| Crystal | Symmetry | Theory | Heat capacity at constant volume (50 K) [J/(mol K)] | Heat capacity at constant volume (100 K) [J/(mol K)] | Heat capacity at constant volume (200 K) [J/(mol K)] | Heat capacity at constant volume (298 K) [J/(mol K)] | Heat capacity at constant volume (600 K) [J/(mol K)] | Heat capacity at constant volume (1000 K) [J/(mol K)] |
|---|---|---|---|---|---|---|---|---|
| monoclinic yttrium pentaphosphate (YP5O14) | C2/c, #15 | DFT (r2SCAN) | 48 | 122 | 234 | 306 | 418 | 464 |
| Li3SrMnN3 | R-3 | DFT (r2SCAN) | 15.2 | 51.2 | 114.4 | 148.0 | 183.2 | 193.6 |
| 6H-barium ruthenate (BaRuO3) | - | DFT (r2SCAN) | 22.0 | 52.0 | 87.0 | 103.5 | 118.5 | 122.5 |
| trigonal potassium hexafluorotitanate (K2TiF6) | P$\bar{3}$m1, #164 | DFT (r2SCAN) | 57.6 | 113.4 | 168.3 | 191.7 | 215.1 | 220.5 |
| orthorhombic Y2W3O12 | Pbcn | DFT (r2SCAN) | 92 | 177 | 272 | 320 | 384 | 408 |
| triclinic GeLi$_{2}$O$_{4}$Rb$_{2}$ | P$\bar{1}$, #2 | DFT (r2SCAN) | 46.8 | 88.2 | 144.9 | 175.5 | 208.8 | 218.7 |
| CrGa4 | Im-3m | DFT (r2SCAN) | 32.5 | 73.0 | 105.0 | 115.0 | 122.0 | 124.0 |
| Ta2Co2AlSb | I-42d | DFT (r2SCAN) | 27.0 | 75.6 | 121.8 | 135.6 | 145.8 | 148.2 |